Pt2ScSi (No. 63) | r2SCAN+rVV10, for the best-conducting or the mean polarisation | lowest plasmon energy ħω_p (highest-conductivity or averaged polarization) 18.23 eV
ytterbium oxybromide (No. 129) | GGA-PBEsol | Hubbard-I f-to-conduction-band excitation energy 7.9 eV